[r2SCAN] Y3Rh2In4 intermetallic (P-6): free-carrier plasma frequency = 3.25 eV, rms band velocity at the Fermi level = 4.03 ×10⁵ m/s, ρλ = 20.3 ×10⁻¹⁶ Ω m², ωp,min = 2.47 eV, largest principal value of ωp = 4.42 eV, ρλ product along the best axis = 10.3 ×10⁻¹⁶ Ω m²
[r2SCAN] cobalt ruthenium antimonide (CoRuSb4) (P2/m): stiffness matrix element C46 = -6.3 GPa
[r2SCAN] aluminogermanate sodalite Li4Al3Ge3O12Cl: hull distance = 12 meV per atom, cohesive energy = 5.25 eV per atom, density = 2.90 g cm⁻³
[MACE-MPA-0 (machine-learned potential)] BaNi3Li2 (P6/mmm): lowest ω_opt(Γ) (< 0 if imaginary) = 18.86 cm⁻¹
[PBEsol] FePt2Ag (P4/mmm): density of states N(E) averaged over approximately EF ± 0.2 eV = 0.663 states/eV per atom, ⟨vF⟩ = 5.111 10⁵ m/s, spin polarization around the Fermi energy = -33.03 %, largest on-site spin moment = 2.909 μ_B, E_MCA (positive: easy axis, negative: easy plane) = 0.962 meV per atom, Ku = 10.59 MJ/m³
[vdW-DF2] HgZnSSe(010) surface (Pm), 14.1 Å thick (remark: doubtful: it includes the strain energy of another functional's geometry): specific surface energy = 0.23 J m-2
[r2SCAN+rVV10] barium strontium telluride (BaSr2Te3) (P-3m1): one-dimensional rms displacement of Ba atoms at 298 K = 0.108 Å, one-dimensional rms displacement of Sr atoms at 298 K = 0.109 Å, one-dimensional rms displacement of Te atoms at 298 K = 0.107 Å
[r2SCAN] La3AmZr4O14 (R-3m): hull distance = 1 meV per atom, cohesive energy = 7.22 eV per atom, density = 6.63 g cm⁻³, spin-orbit-corrected formation energy per atom = -3.741 eV per atom
[r2SCAN] vanadium nitride (V32N3) (P2/m) (remark: metallic, and in good metals electrons carry most of the heat): ratio of bulk modulus to shear modulus = 3.65, compressional wave velocity = 6.71 km/s, transverse speed of sound = 3.01 km/s, average sound velocity = 3.39 km/s, Debye temp. = 434 K, minimum lattice contribution to the thermal conductivity = 1.3 W/m·K
[r2SCAN+U] BaSrCoWO6 (R3m) (remark: has imaginary modes; without LO-TO splitting): maximum zone-center phonon frequency (no LO-TO splitting) = 838 cm⁻¹
[r2SCAN] titanium sulfide (Ti3S4) (Cmmm): free-carrier plasma frequency = 3.03 eV, rms band velocity at the Fermi level = 3.21 ×10⁵ m/s, ρλ = 18.8 ×10⁻¹⁶ Ω m², ωp,min = 2.45 eV, largest principal value of ωp = 3.49 eV, ρλ product along the best axis = 14.5 ×10⁻¹⁶ Ω m²
[HSE06] I-42d CdSnAs2(110) on I-42d ZnSnAs2(110) (remark: not checked against measurements): valence band offset (CdSnAs2 relative to ZnSnAs2) = 0.00 eV, conduction band offset (CdSnAs2 relative to ZnSnAs2) = -0.47 eV
[r2SCAN] LaAu3Al3 intermetallic (Pmmn): modulus of elasticity in shear = 35.8 GPa, E-modulus = 96.6 GPa, Poisson's ratio (μ) = 0.35, density = 9.88 g cm⁻³, K = 105 GPa, universal anisotropy = 1.1
[r2SCAN] SrCaGaSn intermetallic (Amm2): magnitude of e²qQ/h at the Ca site = 0.611 MHz, highest ν_NQR(Ca) = 0.124 MHz, EFG tensor eigenvalue Vzz for Ga = -1.75 ×10²¹ V/m², Ga quadrupolar asymmetry parameter ηQ = 0.18, magnitude of e²qQ/h at the Ga site = 7.22 MHz, highest ν_NQR(Ga) = 3.63 MHz
[HSE06] SrAl2Ge2O8 (P-3): high-frequency dielectric constant = 2.55, index of refraction (n) = 1.60, birefringence = 0.000, reflectance R (hν < Eg) = 0.053, electronic polarizability = 15.5 Å³ per formula unit
[HSE06] AgZn2GaSe4 (I-42m), Se vacancy: (+2/0) transition level above the valence band = 0.87 eV, (+2/0) transition level below the conduction band = 0.96 eV
[LDA] Ta3Ni4 intermetallic (I4/mmm): density of states N(E) averaged over approximately EF ± 0.2 eV = 0.523 states/eV per atom
[PBEsol with spin–orbit coupling] calcium iridium silicide (Ca3Ir4Si4) (I-43m): superconducting transition temperature for μ* = 0.10 = 3.8 K, superconducting transition temperature for μ* = 0.16 = 1.5 K
[r2SCAN+rVV10] InTe (indium(II) telluride) (P63/mmc): average atomic basin volume of indium from Bader analysis = 27.6 Å3, average atomic basin volume of tellurium from Bader analysis = 44.2 Å3
[r2SCAN+rVV10] Cs(110)/hexagonal MoTe2(0001) stack (remark: this method failed a lab check: work of separation): work of separation (WoS) = 0.499 J m-2
[r2SCAN+rVV10] MnTa2S5 (Cmcm): Mn–S nearest-neighbor distance = 2.27 Å, Ta–S nearest-neighbor distance = 2.44 Å
[HSE06] Na3Li3Fe2F12 (Ia-3d): high-frequency dielectric constant = 2.03, index of refraction (n) = 1.42, birefringence = 0.000, reflectance R (hν < Eg) = 0.031, electronic polarizability = 14.2 Å³ per formula unit
[r2SCAN50] LuMgNO (P4/mmm), +1% biaxial strain in the (110) plane: theoretical Eg = 5.03 eV
[r2SCAN] Rb2NaTiOF5 (I4mm): electron effective mass for density of states calculations = 20 m0, effective density of states for electrons at T = 300 K = 2.3e+21 per cm³, energy difference between the first and second conduction bands = 0.73 eV, valence-band hole effective mass = 6.9 m0, hole density-of-states effective mass = 11 m0, NV (300 K) = 9.1e+20 per cm³